Calculated properties

1. InAl$_{11}$O$_{17}$ (space group P6$_3$/mmc): DFT-HSE06 volume of the unit cell (Z = 2) 619.4 Å³, volume per atom 10.68 Å³